formula  symmetry  theory  result
NbPtZn  P-6m2  GAM  unit cell volume 47.45 Å³; number of formula units Z 1; volume per atom 15.82 Å³
N3YZr2  P-3m1  GGA-PBEsol  unit cell volume (6 atoms) 74.89 Å³; volume per atom 12.48 Å³
ordered In0.25Ga0.25Sc0.5N  P3m1  GGA-PBEsol  unit cell volume (8 atoms) 110.1 Å³
As2MnO8Zr  I-4m2  r2SCAN+U  unit cell volume 283.4 Å³; number of atoms in the cell 24
ordered In0.5Ga0.5As0.5Sb0.5  Pmm2  SevenNet-0 (machine-learned potential)  unit cell volume 119.2 Å³; number of atoms in the cell 4
Mg3Ni2Sr  P6/mmm  HSE  unit cell volume (6 atoms) 124.5 Å³
CdSb2  P43212  r2SCAN+rVV10  unit cell volume (24 atoms) 847.4 Å³
Mg2PdPt  Fm-3m  PET-OMat-S (machine-learned potential)  unit cell volume (16 atoms) 256.6 Å³
Zn2SeTe  P3m1  GGA-PBEsol  unit cell volume 100.4 Å³; number of formula units Z 1; volume per atom 25.11 Å³
CaIn2Mg2N4  Cm  GGA-PBEsol  unit cell volume 257.6 Å³; number of atoms in the cell 18
PdRhTa2  P4/mmm  GGA-PBEsol  unit cell volume (Z = 1) 62.33 Å³
As4Rh4Ti2Zr  Pm  r²SCAN  unit cell volume (Z = 1) 181.8 Å³; volume per atom 16.53 Å³